DFT results

## IrAl5 [P4/mmm]
OFR2 results
conventional cell volume: 91.54 Å³
number of formula units Z: 1

## tetragonal Ir5CrV4 [No. 123]
r2SCAN results
volume of the unit cell (10 atoms): 136.6 Å³

## rhombohedral PbSi3Ge4 [No. 160]
HSE06 results
cell volume V (hexagonal axes): 566.8 Å³
number of formula units Z: 3

## Y3FeIn5 [P-62m]
HSE06 results
remark: not the ground state; doubtful
volume of the unit cell (9 atoms): 218.8 Å³
volume per atom: 24.31 Å³

## orthorhombic GaSc3S6 [No. 36]
PBEsol results
cell volume V (40 atoms): 768.0 Å³

## orthorhombic NbCuCs2Se4 [No. 70]
revTPSS results
unit-cell volume (Z = 8): 2197 Å³

## tetragonal CdPd6Hf [No. 123]
HISS results
volume of the unit cell (Z = 1): 127.4 Å³
volume per atom: 15.93 Å³

## monoclinic Al5AuNi2 [No. 3]
EAM (force field) results
unit-cell volume: 123.7 Å³
number of atoms in the cell: 8

## monoclinic AsP3 [No. 8]
rVV10 results
volume of the conventional unit cell: 180.0 Å³
number of atoms in the cell: 8

## rhombohedral SnCdPb2S4 [No. 166]
r2SCAN results
unit cell volume (hexagonal axes, Z = 3): 586.5 Å³

## orthorhombic CuSe2Cl [No. 24]
r2SCAN+rVV10 results
cell volume: 390.2 Å³
number of atoms in the cell: 16
volume per atom: 24.39 Å³

## orthorhombic CoLi2F4 [No. 74]
r2SCAN+U results
unit cell volume (28 atoms): 290.1 Å³

## tetragonal PtLaAs [No. 109]
r2SCAN+rVV10 results
volume of the unit cell (Z = 4): 269.6 Å³

## monoclinic Sc5SiSe3S [No. 8]
HSE06 results
unit cell volume: 394.5 Å³
number of formula units Z: 2

## tetragonal Ti5Te4 [No. 87]
r2SCAN+rVV10 results
cell volume (Z = 2): 403.7 Å³

## CsCl-type CsBr [Pm-3m]
PBE results
unit cell volume: 84.59 Å³
number of formula units Z: 1